Task: estimate the DFT-r2SCAN result for a neutral vacant Mn site in Mg₂MnFe₂H₁₀ (No. 1) (μ_Mn at the Mn-rich limit).
Answer: defect formation energy 1.5 eV

Q: What does r2SCAN+SOC give for a neutral Cl antisite on the Cu site in La₅Cu₄P₄O₄Cl₂ (No. 139) (pure-element reservoirs, 38-atom supercell) (remark: doubtful: it includes the strain energy of another functional's geometry)?
A: The defect formation energy is 0.7 eV.

Q: What does DFT-HSE06 give for a neutral vacant Se site in Sc₂AlSiSe₄ (No. 164) (μ_Se at the Se-rich limit)?
A: The defect formation energy is 3.9 eV.

Task: estimate the r2SCAN+rVV10 result for a neutral vacant Cu site (12-fold site) in MgCu₅ (No. 191) (Cu-rich limit, 36-atom supercell).
Answer: defect formation energy 1.1 eV